Calculated properties

InGaSb (In content 50%)/AlAsSb (Sb content 75%) interface, (001) orientation, at the in-plane lattice constant of In$_{0.25}$Al$_{0.75}$Sb by HSE06 + spin-orbit coupling => conduction band offset (second layer relative to the first layer) 0.402 eV, valence band offset (first layer relative to the second layer) 0.454 eV, computed bandgap of the first layer 0.271 eV, computed bandgap of the second layer 1.13 eV
orthorhombic MgZnTe$_{2}$ (No. 31), hole transport by r2SCAN + spin-orbit coupling => Seebeck coefficient α for a doping density of 1e+18/cm³ at 300 K 483 μV/K, Seebeck coefficient α for a doping density of 1e+19/cm³ at 300 K 292 μV/K, Seebeck coefficient α for a doping density of 1e+20/cm³ at 300 K 130 μV/K, Seebeck coefficient α for a doping density of 1e+21/cm³ at 300 K 34 μV/K
triclinic C$_{10}$H$_{17}$Cl$_{5}$ORuS$_{2}$ (No. 2) by r2SCAN+rVV10 => Ru 4d electron count per atom (filled states) 7.0, DOS-weighted average of E − E$_{VBM}$ over occupied Ru 4d states -2.24 eV, H 1s electron count per atom (filled states) 0.7, DOS-weighted average of E − E$_{VBM}$ over occupied H 1s states -5.70 eV, C 2p electron count per atom (filled states) 2.9, DOS-weighted average of E − E$_{VBM}$ over occupied C 2p states -5.40 eV
C6H16Br2GeP2 (C2/c) by DFT-HSE06 => computed band gap E$_{g}$ 4.3 eV
monoclinic C$_{12}$H$_{8}$N$_{2}$O$_{5}$ (No. 15) by r2SCAN+rVV10 => heat of formation -0.1 eV/atom
orthorhombic C$_{4}$H$_{6}$O$_{2}$ (No. 43), 4 GPa by HSE06+D3 (remark: doubtful) => hole effective mass m$_{h}$* harmonically averaged over directions 3.715 m0
cubic Cu$_{5}$MgO$_{8}$ (No. 216) by DFT-HSE06 => computed minimum direct energy gap 2.37 eV
rhombohedral Au$_{2}$Ga$_{2}$Se$_{3}$Te (No. 160), at the lattice parameters of Tl$_{2}$Ga$_{2}$Se$_{3}$Te by rVV10 => computed band gap E$_{g}$ 0.0 eV
monoclinic Y$_{8}$Zn$_{2}$In (No. 12) by DFT-r2SCAN => CIELAB lightness 79, color coordinate a* 0.00, b* 2, CIELAB chroma C* 2
SrAg2S2 (P-3m1) by DFT-PBEsol => Θ$_{D}$ (elastic) 260.9 K
Mg4GaPb5 (P4/mmm) by SevenNet-0 (machine-learned potential) => elastic stiffness coefficient c$_{44}$ 6.93 GPa, isotropic Poisson ratio (VRH) 0.452, longitudinal sound speed in the polycrystalline material 2.436 km/s, v$_{t}$ (polycrystal) 0.724 km/s, Θ$_{D}$ (elastic) 82.37 K
tetragonal Cs$_{2}$OsO$_{2}$Cl$_{4}$ (No. 139) by r2SCAN + spin-orbit coupling => valence-band spin splitting 0.00 meV, spin-splitting parameter α of the valence band 0.00 eV Å, spin splitting of the conduction band 0.00 meV, spin-splitting coefficient α$_{CB}$ 0.00 eV Å